Calculated properties

At the DFT-PBEsol level, monoclinic Cu₂CdSnSTe₃ (space group Cm) (pressure: 0.5 GPa) shows a lowest Γ-point phonon frequency excluding acoustic modes (imaginary reported as negative) of 43.70 cm^-1.
According to Stillinger-Weber (force field), rhombohedral CdZn₃Se₂Te₂ (space group R3m) (+2.25% uniaxial strain parallel to [112̄0]) has a lowest Γ-point phonon frequency excluding acoustic modes (imaginary reported as negative) of 43.98 cm^-1.
According to SG4, tetragonal LaHfRh₂ (space group P4/mmm) has a lowest Γ-point phonon frequency excluding acoustic modes (imaginary reported as negative) of 62.45 cm^-1.
According to DFT-r2SCAN, orthorhombic Al₂PAsO₈ (space group Cmmm) (under +3.6% shear between [001] and [100]) has a lowest Γ-point phonon frequency excluding acoustic modes (imaginary reported as negative) of 190.2 cm^-1.
According to PET-OMat-S (machine-learned potential), tetragonal Fe₃SnAl₂ (space group P4/mmm) (cell parameters taken from Fe₃GaAl₂) has a lowest Γ-point phonon frequency excluding acoustic modes (imaginary reported as negative) of 147.2 cm^-1.
At the HSE06+D3 level, CO2 (space group Pa-3) (at 2 GPa) shows a lowest Γ-point phonon frequency excluding acoustic modes (imaginary reported as negative) of 88.37 cm^-1.
According to BLYP, tetragonal Rb₂MgSiS₄ (space group I4̄2m) has a lowest Γ-point phonon frequency excluding acoustic modes (imaginary reported as negative) of 23.81 cm^-1.
According to DFT-PBEsol, orthorhombic AsNbO₄ (space group Cmc2₁) has a lowest Γ-point phonon frequency excluding acoustic modes (imaginary reported as negative) of -177.6 cm^-1, a mean electronic dielectric constant ε∞ of 6.084 and a direction-averaged n(0) of 2.467.